Simulation summary

Formula, Space group, Functional, Result
rhombohedral ThLaN2, R-3m, DFT-r2SCAN, mean Bader charge (La) 1.58 e; mean Bader charge (Th) 2.19 e; mean Bader charge (N) -1.88 e
tetragonal Ir2BaBP, I4mm, DFT-r2SCAN, interband ε2 (0.5 eV) 7.5; interband ε2 (0.75 eV) 14; interband ε2 (1 eV) 15; interband ε2 (1.25 eV) 19; interband ε2 (1.5 eV) 22; interband ε2 (2 eV) 12
monoclinic Al10PtBa3O20, C2/m, DFT-r2SCAN, shear modulus 69.5 GPa; Young's modulus 177 GPa; Poisson ratio 0.28; density 4.68 g/cm³; hydrostatic bulk modulus 131 GPa; universal anisotropy index 0.15
trigonal Hg3GeO2F6, P-3m1, r2SCAN+rVV10, "electrons per atom (filled shells, Hg 5d) 9.8; band centre from the valence band top (filled shells, Hg 5d) -4.30 eV; electrons per atom (filled shells, Ge 4s) 0.5; band centre from the valence band top (filled shells, Ge 4s) -7.86 eV; electrons per atom (filled shells, Ge 4p) 0.7; band centre from the valence band top (filled shells, Ge 4p) -4.72 eV"